First-principles data

Q: What does MACE-MPA-0 (machine-learned potential) give for the point defect V_Sr^0 in hexagonal SrAuBi (space group P6_3/mmc) (24-site supercell, all Δμ = 0 relative to the elemental phases)?
A: The formation energy is 2.85 eV.

Task: estimate the PBEsol result for the point defect As_i^0 in hexagonal Sc2AsTe (space group P6_3/mmc) (32-site supercell, all Δμ = 0 relative to the elemental phases).
Answer: formation energy 3.22 eV

Q: What does PBEsol give for the point defect V_In^0 (next to 4 Au, 3 Sb and 3 Sn) in monoclinic Au4In3SnSb4 (space group Cm) (36-site supercell, all Δμ = 0 relative to the elemental phases)?
A: The formation energy is 0.31 eV.

Task: estimate the LDA result for a neutral O vacancy (next to 1 Mg, 2 Sn and 1 Zn) in Mg3ZnSn2O8 (space group Imm2) (28-atom cell, from the pure elements) (remark: doubtful: it includes the strain energy of another functional's geometry).
Answer: formation energy 4.76 eV

Task: estimate the PBEsol result for the point defect V_Nb^0 (site 5 of 5) in orthorhombic Nb12MoAl3 (space group Pmmm) (32-site supercell, all Δμ = 0 relative to the elemental phases).
Answer: formation energy 2.93 eV

Task: estimate the r2SCAN+rVV10 result for the point defect V_Ag^0 in monoclinic Ag2CdSiTe3Se (space group Cm) (under silver-rich conditions).
Answer: formation energy 0.18 eV

Task: estimate the r²SCAN result for a neutral Ba vacancy in BaZnGe (space group P63/mmc) (Ba-rich).
Answer: formation energy 3.31 eV

Task: estimate the PET-OMat-S (machine-learned potential) result for the point defect v_Sn^0 in tetragonal V3Sn (space group P4/mmm) (in the vanadium-rich limit, using a cell of 32 atoms).
Answer: formation energy 2.66 eV

Task: estimate the PBEsol result for the point defect C_i^0 in rhombohedral CaAuAl4Ge2 (space group R-3m) (32-site supercell, all Δμ = 0 relative to the elemental phases).
Answer: formation energy 2.93 eV

Task: estimate the HSE06 result for the point defect V_Cd^0 (site 3 of 3) in monoclinic CsLiCd3O4 (space group Cm) (27-site supercell, all Δμ = 0 relative to the elemental phases) (remark: doubtful: it includes the strain energy of another functional's geometry).
Answer: formation energy 5.01 eV

Task: estimate the PBEsol result for the point defect Ti_W^0 in monoclinic WTiO4 (space group P2_1) (24-site supercell, all Δμ = 0 relative to the elemental phases).
Answer: formation energy -3.88 eV

Q: What does TM give for the point defect H_i^0 in tetragonal Zn2PBr (space group I-42d) (32-site supercell, all Δμ = 0 relative to the elemental phases) (remark: doubtful: it includes the strain energy of another functional's geometry)?
A: The formation energy is 1.54 eV.

Task: estimate the r2SCAN+D3(BJ) result for the point defect V_Pd^0 (site 2 of 2) in tetragonal ZrPd6Zn (space group P4/mmm) (32-site supercell, all Δμ = 0 relative to the elemental phases).
Answer: formation energy 1.88 eV

Q: What does HSE06 give for the point defect V_S^0 (next to 2 Al, 1 Cd and 1 Cu) in monoclinic CuCdAlS3 (space group Cm) (36-site supercell, all Δμ = 0 relative to the elemental phases) (remark: doubtful: it includes the strain energy of another functional's geometry)?
A: The formation energy is 3.74 eV.

Task: estimate the r2SCAN+SOC result for the point defect Ti_Mo^0 in trigonal Ti3MoAl2 (space group P-3m1) (54-site supercell, all Δμ = 0 relative to the elemental phases).
Answer: formation energy 0.89 eV

Task: estimate the LDA result for the point defect Cu_Zn^0 (13-fold site) in rhombohedral Au2CuZn4 (space group R-3m) (28-site supercell, all Δμ = 0 relative to the elemental phases) (remark: doubtful: it includes the strain energy of another functional's geometry).
Answer: formation energy 0.37 eV

Q: What does HSE06 give for the point defect Ge_Rh^0 in monoclinic CaRhGe2 (space group C2/m) (32-site supercell, all Δμ = 0 relative to the elemental phases) (remark: doubtful: it includes the strain energy of another functional's geometry)?
A: The formation energy is 1.29 eV.

Task: estimate the SevenNet-l3i5 (machine-learned potential) result for a neutral Cu interstitial in CaLaCuTe3 (space group Cmcm) (36-atom cell, from the pure elements).
Answer: formation energy 0.58 eV

Q: What does optPBE-vdW give for a neutral Ti vacancy in Hf2Ti3Rh (space group R-3m) (24-atom cell, from the pure elements) (remark: doubtful: it includes the strain energy of another functional's geometry)?
A: The formation energy is 1.96 eV.

Task: estimate the mBEEF result for the point defect Te_Se^0 in monoclinic Sn4SeTe3 (space group P2/c) (32-site supercell, all Δμ = 0 relative to the elemental phases) (remark: doubtful: it includes the strain energy of another functional's geometry).
Answer: formation energy -0.04 eV

Q: What does HSE06 give for the point defect Ni_B^0 in hexagonal YNi3AlB (space group P6/mmm) (36-site supercell, all Δμ = 0 relative to the elemental phases) (remark: doubtful: it includes the strain energy of another functional's geometry)?
A: The formation energy is 2.26 eV.

Task: estimate the mBEEF result for the point defect H_i^0 in tetragonal Y3Al2 (space group P4/mbm) (in the aluminum-rich limit, using a cell of 30 atoms) (remark: doubtful: it includes the strain energy of another functional's geometry).
Answer: formation energy -0.92 eV

Q: What does LDA give for a neutral H interstitial in IrB (space group P63/mmc) (32-atom cell, Ir-rich) (remark: doubtful: it includes the strain energy of another functional's geometry)?
A: The formation energy is 1.41 eV.

Task: estimate the r2SCAN+rVV10 result for a neutral Hg vacancy in Cu2HgSnTe3S (space group Cm) (Hg-rich).
Answer: formation energy 0.82 eV